First-principles data

r2SCAN+rVV10 predicts that La$_{2}$GeTe in R$\bar{3}$m has a total solar absorptance of an opaque surface of 63 %, a daylight transmission at 10 nm thickness of 45 %, a spectral width of the indefinite-permittivity range of 0.00 eV and an average imaginary part of the interband relative permittivity (800–2500 nm) of 13.
r2SCAN meta-GGA predicts that PrIrGe$_{2}$ in Immm has a ρλ product along the least favorable axis of 47.2 ×10⁻¹⁶ Ω m².